Simulation summary

Crystal & Symmetry & System & Theory & Result \\
\hline
PbGa$_{2}$MgN$_{4}$ & Pmm2 & - & DFT-PBEsol & lowest optical phonon at the zone centre (negative if imaginary) 96.85 cm⁻¹ \\
NiAs-type FeSb & P63/mmc & (0001) surface, ending in Fe over Sb and, on the other side, ending in Sb over Fe & DFT (r2SCAN) & mean surface energy 1.25 J/m²; mean tensile surface stress averaged over directions 0.1 N/m \\
Zr5Pt & Cm & - & DFT (r2SCAN) & width of hyperbolic range 0.00 eV; mean interband ε2 from 800 to 2500 nm 53 \\
AuSn2As3 & Cc & - & hybrid DFT (HSE06) & calculated band gap 0.00 eV \\
IrSb & P63/mmc & +1.2% uniaxial strain along [1-100] & DFT (r2SCAN) & density of states within about 0.2 eV of the Fermi level 0.454 states/eV per atom; mean Fermi velocity 7.784 10⁵ m/s; energy relative to the unstrained cell 1.214 meV/atom; uniaxial stress, positive in tension 1.638 GPa \\
MgY$_{8}$ & Fmmm & - & DFT (r2SCAN) & electrons per atom (filled shells, Y 4d) 2.1; band centre from the Fermi level (filled shells, Y 4d) -0.95 eV \\
BiLi$_{2}$Na & Fm-3m & temperature: 300, bands: hse06, carriers: electrons, doping: 19 & AMSET without the carriers' screening of phonons (r²SCAN's bands fitted to HSE06's, with spin-orbit coupling) & mobility of electrons at 300 K by AMSET 141 cm²/(V s); mobility of electrons at 300 K by AMSET along the second-best axis 141 cm²/(V s); share of polar phonons in the pure crystal's scattering of electrons at 300 K 99 %; rate at which polar phonons scatter electrons in the pure crystal at 300 K 48.2 per ps; mobility with 10¹⁹ electrons per cm³ at 300 K by AMSET 106 cm²/(V s); conductivity with 10¹⁹ electrons per cm³ at 300 K by AMSET 170 S/cm \\
Ga$_{2}$MnMo$_{3}$C$_{2}$ & P3m1 & - & DFT (r2SCAN) & nearest neighbours (Mn–C) 2.02 Å; nearest neighbours (Mo–C) 2.11 Å; nearest neighbours (Mn–Ga) 2.66 Å; nearest neighbours (Mo–Ga) 2.73 Å \\